Simulation summary

C12H5N5O2S6 (P-1) by r²SCAN+rVV10 => electron density of states mass 7.7 m_e, effective density of conduction states at 300 K 5.4e+20 per cm³, distance to the next conduction band 0.00 eV, hole mass 5.3 m_e, hole density of states mass 7.1 m_e, effective density of valence states at 300 K 4.8e+20 per cm³